## tetragonal aluminium sulfide, point defect Ti_Al, 16h site at (0, 0.02, 0.67)
DD-RSH-CAM results
ε(+1/0) − Ev: 0.93 eV
Ec − ε(+1/0): 2.14 eV
ε(0/-1) − Ev: 2.57 eV

## ordered PbZr0.5Ti0.5O3 (space group No. 160), point defect Sn_Ti
r²SCAN with HSE06 band edges results
ε(+1/0) − Ev: 0.20 eV
Ec − ε(+1/0): 3.68 eV

## InGaO3 (space group No. 148), point defect Sn_In
HSE06 results
ε(+1/0) − Ev: 3.40 eV
Ec − ε(+1/0): 0.02 eV

## amorphous ZrSiO4, point defect Fe_Si, averaged over sites
r2SCAN results
remark: the same calculation in HSE06 failed its lab check; a learned potential made the glass
ε(+1/0) − Ev: 0.31 eV
ε(0/-1) − Ev: 1.20 eV
ε(-1/-2) − Ev: 3.16 eV
ε(-2/-3) − Ev: 4.64 eV
ε(+1/-1) − Ev: 0.76 eV

## AgCuInGaTe4 (space group I-4), Mg on Ga's site
DD-RSH-CAM results
ε(0/-1) − Ev: 0.03 eV
Ec − ε(0/-1): 1.37 eV

## HgPbP14 (space group No. 62), point defect Se_P, crystallographic site 8d, x/a = 0.14, y/b = 0.05, z/c = 0.14
r²SCAN with HSE06 band edges results
remark: further charges may be stable
ε(+1/-1) − Ev: 1.48 eV
Ec − ε(+1/-1): 0.56 eV

## 4H-silicon carbide (space group No. 186), F_C–Ga_Si
r2SCAN results
ε(+2/0) − Ev: 1.19 eV

## MoS2 (space group P63/mmc), N on S's site
r²SCAN+rVV10 with HSE06 band edges results
remark: The perfect crystal gains by a distortion that a defect or a carrier set off in another calculation, so it is probably unstable at 0 K, and these numbers are for the undistorted form
ε(0/-1) − Ev: 0.53 eV
Ec − ε(0/-1): 1.21 eV

## Bi2O2Se (space group C2/c), Bi on Se's site
r²SCAN+rVV10 with HSE06 band edges results
remark: further charges may be stable
ε(+3/+1) − Ev: 1.16 eV
Ec − ε(+3/+1): 0.45 eV
ε(+1/-1) − Ev: 1.23 eV
Ec − ε(+1/-1): 0.38 eV

## ordered Sn0.25Ge0.75O2 (space group No. 71), point defect Al_Sn
HSE06 results
remark: further charges may be stable
ε(0/-1) − Ev: 0.60 eV
Ec − ε(0/-1): 2.70 eV

## SrSnV2O8 (space group C2/c), Al on Sn's site
HSE06 results
ε(+1/-1) − Ev: 1.06 eV
Ec − ε(+1/-1): 3.79 eV

## La3CuSiSe7 (space group No. 173), point defect Cu_Si
r²SCAN+rVV10 with HSE06 band edges results
remark: further charges may be stable
ε(-2/-3) − Ev: 1.40 eV
Ec − ε(-2/-3): 0.88 eV

## ordered Mg0.5Zn0.5Se (space group No. 31), point defect Al_Zn
r²SCAN+rVV10 with HSE06 band edges results
ε(+1/0) − Ev: 2.97 eV
Ec − ε(+1/0): 0.04 eV

## Ba2CaTeO6 (space group No. 225), point defect F_O
HSE06 results
ε(+1/-1) − Ev: 3.63 eV
Ec − ε(+1/-1): 1.59 eV

## Zn3Mo2O9 (space group P21/m), Nb on Mo's site, site 2e at 0.83 0.25 0.28
r²SCAN with HSE06 band edges results
remark: further charges may be stable
ε(0/-1) − Ev: 0.96 eV
Ec − ε(0/-1): 3.54 eV

## Ca3AlP3 (space group Pnma), Li on Ca's site, site 4c at 0.27 0.25 0.29
r²SCAN with HSE06 band edges results
ε(0/-1) − Ev: 0.36 eV
Ec − ε(0/-1): 1.20 eV

## schafarzikite-type zinc antimonite, point defect V_Zn
HSE06 results
remark: further charges may be stable
ε(+2/-2) − Ev: 0.98 eV
Ec − ε(+2/-2): 2.64 eV

## baddeleyite-type hafnia, Si_Hf–Ti_Hf
HSE06 results
ε(+1/0) − Ev: 0.81 eV
Ec − ε(+1/0): 4.87 eV
ε(0/-1) − Ev: 3.67 eV
Ec − ε(0/-1): 2.01 eV
ε(-1/-2) − Ev: 4.89 eV
Ec − ε(-1/-2): 0.80 eV

## baddeleyite (zirconium dioxide), N_O–F_i
PBE0 results
remark: N_O–F_i(+3) can rearrange into a lower defect; the host may rearrange around N_O–F_i(+3); N_O–F_i(0) can rearrange into a lower defect; N_O–F_i can rearrange into a lower defect
ε(+3/0) − Ev: 2.32 eV

## aluminum molybdate (space group No. 60), point defect Si_Al
HSE06 results
remark: further charges may be stable
ε(+1/0) − Ev: 4.58 eV
Ec − ε(+1/0): 0.70 eV

## cubic yttria, Ge_Y–Si_Y
PBE0 results
remark: the host may rearrange around Ge_Y–Si_Y(+4)
ε(+4/+3) − Ev: 0.59 eV

## Sr2InTaO6 (space group No. 14), point defect Sn_In
r²SCAN with HSE06 band edges results
remark: further charges may be stable
ε(+1/-1) − Ev: 4.70 eV
Ec − ε(+1/-1): 1.15 eV

## Bi2Se2S (space group No. 62), point defect Er_Bi, 4c site (0.01, 0.25, 0.17)
r²SCAN+rVV10 with HSE06 band edges results
remark: further charges may be stable; 4f levels left out
ε(+2/0) − Ev: 0.31 eV
Ec − ε(+2/0): 1.23 eV

## Ag2HgGeS4 (space group No. 7), point defect Ge_Hg
HSE06 results
remark: further charges may be stable
ε(+2/0) − Ev: 0.86 eV
Ec − ε(+2/0): 0.68 eV